Computed values

Na5Mn3O8 [C2, monoclinic] by r2SCAN+U → density 4.12 g/cm³, energy above the lowest-energy combination of other phases 67 meV/atom
LiLuAu2Cl6 [P-1, triclinic] by r2SCAN meta-GGA → density 4.98 g/cm³, energy above the lowest-energy combination of other phases 58 meV/atom, E_coh 3.56 eV per atom